{"formula": "Cu2ZnCdGa2S6", "sg": "#1", "case": "+2.4% biaxial strain parallel to (001)", "xc": "r2SCAN", "remark": "doubtful: two programs disagree under PBEsol", "energy relative to the unstrained cell [meV/atom]": 10.66}
{"formula": "Mg8SeSTe6", "sg": "#6", "case": "ε = +2% along [010], all other strain components zero", "xc": "r2SCAN", "energy relative to the unstrained cell [meV/atom]": 2.358, "uniaxial stress, positive in tension [GPa]": 1.196}
{"formula": "GeC", "sg": "P-6m2", "case": "-3% biaxial strain in the (0001) plane, other dimensions held", "xc": "LDA", "energy relative to the unstrained cell [meV/atom]": 39.40, "mean in-plane stress, positive in tension [GPa]": -18.05}
{"formula": "wurtzite-stannite MgCu2SiS4", "case": "(001)-plane biaxial strain: +1%, cell clamped out of plane", "xc": "SevenNet-l3i5 (machine-learned potential)", "energy relative to the unstrained cell [meV/atom]": 1.899, "mean in-plane stress, positive in tension [GPa]": 1.569}
{"formula": "InGaO3 II", "case": "+0.75% shear deformation between [1-100] and [0001]", "xc": "SevenNet-l3i5 (machine-learned potential)", "energy relative to the unstrained cell [meV/atom]": 0.182, "shear stress [GPa]": 0.651}
{"formula": "BiSbGeO5", "sg": "#8", "case": "+0.8% uniaxial deformation along [001]", "xc": "r2SCAN", "energy relative to the unstrained cell [meV/atom]": 0.361, "uniaxial stress, positive in tension [GPa]": 0.931}
{"formula": "thortveitite-type indium disilicate", "case": "+1% uniaxial deformation along [001]", "xc": "PET-MAD-S 1.6 (machine-learned potential)", "energy relative to the unstrained cell [meV/atom]": 0.543, "uniaxial stress, positive in tension [GPa]": 1.471}
{"formula": "Ga4AlP2As3", "sg": "R3m", "case": "+3% biaxial strain in the (0001) plane, other dimensions held", "xc": "SevenNet-l3i5 (machine-learned potential)", "energy relative to the unstrained cell [meV/atom]": 19.37, "mean in-plane stress, positive in tension [GPa]": 4.326}
{"formula": "Na4HgP2", "sg": "R-3m", "case": "+0.75% uniaxial strain along [0001]", "xc": "PET-OMat-S+D3(BJ) (machine-learned potential)", "energy relative to the unstrained cell [meV/atom]": 0.311, "uniaxial stress, positive in tension [GPa]": 0.517}
{"formula": "BeZnS2", "sg": "#160", "case": "(0001)-plane biaxial strain: +1.6%, cell clamped out of plane", "xc": "r2SCAN", "energy relative to the unstrained cell [meV/atom]": 5.194, "mean in-plane stress, positive in tension [GPa]": 3.128}
{"formula": "tellurium trioxide (TeO3)", "sg": "#167", "case": "ε = +1.6% along [0001], all other strain components zero", "xc": "r2SCAN", "energy relative to the unstrained cell [meV/atom]": 2.448, "uniaxial stress, positive in tension [GPa]": 4.764}
{"formula": "half-Heusler TiNiGe", "sg": "F-43m", "case": "+2.4% uniaxial strain along [111], other dimensions held", "xc": "SevenNet-l3i5 (machine-learned potential)", "energy relative to the unstrained cell [meV/atom]": 6.083, "uniaxial stress, positive in tension [GPa]": 5.358}